Within DFT-r2SCAN, Li7W5O16 [Cm, #8] is found to have a unit cell volume (56 atoms) of 567.8 Å³. Within MACE-MPA-0 (machine-learned potential), TiAl [Pmma] is found to have a unit cell volume of 131.3 Å³ and a number of atoms in the cell of 8. Within r2SCAN+U+rVV10, VO (vanadium monoxide) [Cmc21, #36] is found to have a unit cell volume of 478.6 Å³, a number of formula units Z of 24 and a volume per atom of 9.970 Å³. Within r2SCAN+D3, SbCl3 (antimony trichloride) [Pnma, #62] is found to have a unit cell volume (Z = 4) of 461.3 Å³.